DFT results

When Mn₂NbSc [P4/mmm] is calculated with LDA, the computed band gap is 0.0 eV.

We ran PBEsol on ordered In₀.₂Al₀.₈N [R3̄m] and found that its elastic Debye temperature θD is 909.6 K.

When In3UCl7 [Cm] is calculated with r²SCAN+U, the local magnetic moment on U is 1.89 Bohr magnetons.

We ran HSE06 on Sn₂Co₂ZrLa [P3̄m1] and found that its DOS near EF (about ±0.2 eV) is 0.491 states/eV per atom.

We ran r²SCAN with HSE06 band edges on nitrogen substituting for oxygen in Bi₂Ba₂O₇ [Imma] (4e (0, 0.25, 0.85)) (remark: further charges may be stable) and found that its no. of unpaired e⁻ (charge +2) is 1.

We ran derived from DFT (r²SCAN) on CuZn2AlSe4 [Cm] and found that its r2SCAN mean-field band gap underlying one-shot GW is 0.97 eV.

We ran r²SCAN on Ga₂Pt₃Sr [P6/mmm] and found that its closest Pt–Ga contact distance is 2.56 Å and its closest Sr–Ga contact distance is 3.28 Å.

We ran r²SCAN on ScPdBaS₃ [Cmcm] and found that its reflectivity for light of wavelength 450 nm is 34 %, its reflectivity for light of wavelength 550 nm is 26 %, its reflectivity for light of wavelength 633 nm is 24 % and its reflectivity for light of wavelength 650 nm is 23 %.

We ran r²SCAN+rVV10 and r²SCAN on C2H8B2F6LiNO [Cmcm] and found that its αe is 3.16, its conduction-band polaron binding energy is 224 meV, its electron polaron effective mass is 2.1 m_e, its hole Fröhlich coupling constant is 6.93 and its average energy of the polar longitudinal-optic modes is 68 meV.

We ran r²SCAN on Ti₃As [P4₂/n] and found that its closest Ti–As contact distance is 2.55 Å.

When Zn₄B₂O₇ [C2] is calculated with r²SCAN, the energy above the convex hull is 120 meV/atom, the cohesive energy Ec is 4.85 eV/atom and the crystal density is 3.89 g/cm^3.

When Ta₃TeSe₅ [Cm] is calculated with BEEF-vdW (remark: doubtful: it includes the strain energy of another functional's geometry), the heat of formation is -0.7 eV/atom.

When AuSc3O6 [P-1] is calculated with r²SCAN, the one-dimensional r.m.s. amplitude of vibration of gold atoms at 298 K is 0.056 Å, the one-dimensional r.m.s. amplitude of vibration of scandium atoms at 298 K is 0.068 Å and the one-dimensional r.m.s. amplitude of vibration of oxygen atoms at 298 K is 0.075 Å.

We ran PBEsol+SOC on PtFeO₃ [R3̄] (remark: not the ground state) and found that its largest atomic spin magnetic moment is 3.480 Bohr magnetons and its maximum absolute m_orb over all atomic sites is 0.060 Bohr magnetons.

When CoFe₆Si [P4/mmm] is calculated with SevenNet-0 (machine-learned potential), the lowest zone-centre optic mode frequency (negative when imaginary) is 29.35 cm⁻¹.

We ran r²SCAN on Mo₆Ta [I4/mmm] and found that its heat of formation is -0.1 eV/atom.

When YBiFe₆B₈O₂₄ [P2] is calculated with r²SCAN+U, the closest B–O contact distance is 1.37 Å, the closest Fe–O contact distance is 1.97 Å, the closest Y–O contact distance is 2.33 Å and the closest Bi–O contact distance is 2.40 Å.

When Co₃Mn₄ [R3̄] is calculated with r²SCAN + spin-orbit coupling, the μ₀M_spin is 1.83 T.

When CuHTe [P1̄] is calculated with r²SCAN+rVV10, the electric field gradient (EFG) Vzz at copper nuclei is -1.86 ×10²¹ V/m², the EFG asymmetry (Cu) is 0.13, the absolute value of the nuclear quadrupole coupling constant of copper is 9.89 MHz, the highest zero-field quadrupole resonance frequency of the Cu nuclei is 4.96 MHz, the electric field gradient (EFG) Vzz at hydrogen nuclei is 3.20 ×10²¹ V/m² and the EFG asymmetry (H) is 0.00.

When double perovskite cesium sodium iron chloride is calculated with r²SCAN+U+rVV10, the splitting between the top valence band and the next same-spin band is 0.00 eV.

When Ga₂GeAt₆ [R3] is calculated with r²SCAN+rVV10, the mean Ga Bader volume is 18.7 Å^3, the mean Ge Bader volume is 22.2 Å^3 and the mean At Bader volume is 50.6 Å^3.

When PbN₂I₂ [C2/m] is calculated with r²SCAN shifted to the HSE06 gap + spin-orbit coupling, the refractive index along the c axis at 589 nm is 2.33, the refractive index nb at 589 nm is 2.55 and the refractive index along the a axis at 589 nm is 2.58.

We ran r²SCAN+rVV10 with HSE06 band edges on the CaSnO₃(011̄2) [R3̄]/CaF₂(110) [Fm3̄m] interface and found that its valence band offset (CaSnO₃ relative to CaF₂) is 2.65 eV and its conduction band offset (CaSnO₃ relative to CaF₂) is -2.04 eV.

When rubidium hexafluoroantimonate [R3̄] is calculated with an optimally tuned hybrid (PBE-based), the tuned fraction of short-range exact exchange is 41.8 % and the spread of the Wannier function used for tuning is 0.99 Å².

We ran r²SCAN on Zr3CoNiCuAl3 [P-6] and found that its atomic volume is 16 Å3/atom.

We ran r²SCAN on the B–Ru exchange defect in RuUB₄ [Cmmm] (charge: 0) and found that its defect formation energy E_form of a closely spaced antisite pair is 3.84 eV.

When Ba3Ge4P6 [P21/m] is calculated with r²SCAN and r²SCAN+rVV10 (remark: has imaginary modes), the high-frequency relative permittivity is 9.48, the index of refraction (n) is 3.08, the Δn is 0.172, the reflectance R (hν < Eg) is 0.260, the electronic polarisability is 57.7 Å³ per formula unit and the highest polar LO phonon frequency is 383 cm⁻¹.

We ran r²SCAN on a complex of carbon substituting for nitrogen and carbon substituting for nitrogen in wurtzite gallium nitride (remark: C_N–C_N(+4) may not be converged; the host may rearrange around C_N–C_N(+4)) and found that its (+2/+4) charge transition level above the VBM is -0.29 eV.

When conduction-band electrons in laurionite-type barium hydroxide iodide is calculated with r²SCAN + spin-orbit coupling, the maximum power factor divided by relaxation time at 300 K is 6.0 ×10¹⁰ W/(m K² s), the maximum power factor divided by relaxation time at 600 K is 17 ×10¹⁰ W/(m K² s) and the maximum power factor divided by relaxation time at 900 K is 29 ×10¹⁰ W/(m K² s).

When SnAcTlCl₆ [P4₂nm] is calculated with r²SCAN+rVV10, the energy above the convex hull is 139 meV/atom, the cohesive energy Ec is 3.81 eV/atom, the crystal density is 3.98 g/cm^3 and the formation energy E_f calculated with spin–orbit coupling (SOC) is -1.838 eV/atom.

When Rb2MnSnS4 [I-4] is calculated with r²SCAN+rVV10, the mean Mn spin magnetic moment including the spin polarization it induces is 5 Bohr magnetons.

We ran HSE06 on C11H17N5S2 [P-1] and found that its computed minimum direct band gap is 3.17 eV and its computed band gap in the presence of spin-orbit coupling is 3.12 eV.